crystal & symmetry & case & theory & result \\
\hline
C18H13Cl2NO3 & P-1, triclinic & - & r2SCAN+rVV10 & number of electrons in occupied 2p states per N atom 3.5; N 2p-band center vs. VBM (occupied states) -3.61 eV; number of electrons in occupied 3p states per Cl atom 5.1; Cl 3p-band center vs. VBM (occupied states) -3.24 eV \\
AsAuK2 & Cmcm, orthorhombic & - & GW (G₀W₀@HSE06) & calculated minimum direct energy gap 1.928 eV \\
BaNb2O4 & Pbcm & F on O's site, site 4d at 0.49 0.85 0.25 & HSE & ε(-1/+1) − E_v 0.24 eV; E_c − ε(-1/+1) 1.22 eV \\
N2NbZr & P4/mmm, tetragonal & +1.12% shear strain between [110] and [001] & SevenNet-0 (machine-learned potential) & energy difference ΔE with respect to the unstrained lattice 0.155 meV/atom; shearing stress 0.379 GPa \\
Br5Cs2OTc & I4mm, tetragonal & - & r2SCAN+rVV10 & number of electrons in occupied 5p states per Cs atom 6.0; Cs 5p-band center vs. VBM (occupied states) -7.30 eV; number of electrons in occupied 4d states per Tc atom 5.1; Tc 4d-band center vs. VBM (occupied states) -3.74 eV; number of electrons in occupied 2p states per O atom 4.4; O 2p-band center vs. VBM (occupied states) -5.62 eV \\
AlNiZn2 & Pmmn, orthorhombic & - & r²SCAN & reflectivity at 450 nm 61 %; reflectivity at 550 nm 57 %; reflectivity at 633 nm 52 %; reflectivity at 650 nm 50 % \\
NiPt6Rh5 & Immm, orthorhombic & - & r²SCAN & EFG V_zz (Ni) 1.49 ×10²¹ V/m²; Ni quadrupolar coupling magnitude 5.85 MHz; max. NQR freq. (Ni) 3.00 MHz \\
sodium fluoride (100) [Fm-3m]/titanium dioxide (100) [P42/mnm] stack & - & - & r2SCAN+rVV10 with HSE06 band edges & VBO (NaF − TiO2) -0.126 eV; CBO (NaF − TiO2) 5.34 eV \\
NbS6Ta2 & C2/m, monoclinic & - & r2SCAN+rVV10 & stiffness matrix element C44 40.7 GPa; stiffness matrix element C55 47.1 GPa; stiffness matrix element C66 30.8 GPa; stiffness matrix element C15 21.1 GPa; stiffness matrix element C25 10.6 GPa; stiffness matrix element C35 37.5 GPa \\
Bi2Te3 & Pnma, orthorhombic & - & HSE & calculated band gap of the monolayer 1.55 eV \\
CuInSSe2Ti & Cmcm, orthorhombic & - & r²SCAN & wavelength of the reflectance dip 420 nm; reflectivity at the dip 34 % \\
Li2BaSi & Pmmn & - & r²SCAN & interband part of Im ε(ω) at a photon energy of 0.5 eV 0.68; interband part of Im ε(ω) at a photon energy of 0.75 eV 2.0; interband part of Im ε(ω) at a photon energy of 1 eV 2.9; interband part of Im ε(ω) at a photon energy of 1.25 eV 6.7; interband part of Im ε(ω) at a photon energy of 1.5 eV 16; interband part of Im ε(ω) at a photon energy of 2 eV 14 \\